Simulation summary

With r²SCAN, we obtain for Ba₈SrB₆N₁₂ (space group #221) a bulk modulus B of 68 GPa.
With r2SCAN+rVV10, we obtain for MoIn7Ga8Sb16 (space group I-42m) a bulk modulus B of 50 GPa.
Calculations on CaRuRhP₂ (space group #119) with r²SCAN yield a bulk modulus B of 124 GPa.
Calculations on Hf4Ti2RhIr5Bi2Sb4 (space group P-4m2) with r²SCAN yield a bulk modulus B of 159 GPa.
Calculations on Ca3Al2O6 (space group I4/mmm) with r2SCAN+rVV10 yield a bulk modulus B of 153 GPa.
Calculations on Dy₂Co(SO₄)₂(TeO₃)₂ (space group #2) with r2SCAN+U yield a bulk modulus B of 50 GPa.
Calculations on ordered InAs₀.₇₅P₀.₂₅ (space group #215) with r2SCAN+rVV10 yield a bulk modulus B of 63 GPa.
With r²SCAN, we obtain for Zr₄CoGa₃ (space group #25) a bulk modulus B of 122 GPa.